DFT-PBE run on Li₂CaMn₃O₈ (R3̄m) finished: calculated band gap = 0.9 eV
AMSET (r2SCAN's bands fitted to HSE06's, with spin-orbit coupling) run on hexagonal ZnS, temperature: 300, bands: hse06, carriers: holes, doping: 19 finished: S (AMSET, p = 10¹⁹ cm⁻³, T = 300 K) = 339 μV K⁻¹
hybrid DFT (HSE06) run on YbMg₄S₅ (I4/m) finished: calculated band gap = 2.1 eV
r2SCAN+rVV10 run on Li₃ScBi₂ (I4̄2d) finished: average volume per atom = 25 Å³/atom
DFT (r2SCAN) run on Na₃Li₄Cu₁₈ (P4/mmm) finished: magnetic moment = 0.0 μB/atom
hybrid DFT (HSE06) run on MgZnSb (P3̄m1) finished: volumetric mass density = 4.38 g/cm³, decomposition energy ΔEd (compound minus competing phases) = 109 meV/atom
DFT (r2SCAN) run on Li₄FeSb₂ (P4/nmm) finished: average volume per atom = 19 Å³/atom
DFT (LDA) run on Mo₂Re (Fmmm), (001) surface, 19.9 Å thick film finished: calculated band gap = 0.0 eV [measured: bulk Mo2Re (phase not stated): band gap = 0 eV (a metal, no gap)]
DFT (r2SCAN) run on NaV₃Se₄ (C2/m) finished: formation energy = -1.1 eV per atom
DFT (r2SCAN) run on rhombohedral perovskite LaCuO₃ finished: highest magnetic moment on any atom = 0.71 μB, magnetization = 0.00 T, energy of the lowest non-ferromagnetic order relative to the ferromagnetic state = -89.8 meV per magnetic atom
TPSS run on Li₂AuSn (F4̄3m), under 16 GPa finished: average DOS within approximately ±0.2 eV of the Fermi level = 0.216 states/eV per atom, mean Fermi velocity ⟨vF⟩ = 11.67 10⁵ m/s
DFT (r2SCAN) run on BaBeBP2 (Pmc21) finished: volumetric mass density = 3.24 g/cm³, decomposition energy ΔEd (compound minus competing phases) = 265 meV/atom, cohesive energy (E_coh) = 4.30 eV per atom, DOS(EF) = 0.34 per eV per atom